- Zr2Ag3PdSn2 [Pn-3m, cubic]: DFT-r2SCAN volume of the unit cell (Z = 2) 306.1 Å³